Computed values

Q: What does vdW-DF2 give for ZnPb₃S₂Se₂ (Pmm2, no. 25)?
A: The unit-cell volume (8 atoms) is 239.1 Å³.

Q: What does r2SCAN give for antifluorite Na₂Se (Fm3̄m, no. 225)?
A: The conventional cell volume (12 atoms) is 310.5 Å³.

Task: estimate the HISS result for HfAu4Ag (C2/m).
Answer: unit cell volume 217.5 Å³ and number of formula units Z 2

Q: What does r2SCAN+rVV10 give for ReF₄ (Cmce, no. 64)?
A: The unit-cell volume (Z = 4) is 247.8 Å³.

Q: What does r2SCAN give for Zn₃Fe₂GeS₈ (Pc, no. 7)?
A: The volume of the conventional unit cell is 583.8 Å³, the number of formula units Z is 2 and the volume per atom is 20.85 Å³.

Q: What does r2SCAN give for PtSi₄C₄Sn (P3m1, no. 156)?
A: The unit cell volume (Z = 1) is 127.4 Å³.

Task: estimate the PBEsol result for RbScTe₂ (R3̄m, no. 166).
Answer: volume of the unit cell (hexagonal axes, Z = 3) 393.9 Å³

Q: What does MS1 give for half-Heusler ZrPdSn?
A: The conventional cell volume (12 atoms) is 254.1 Å³.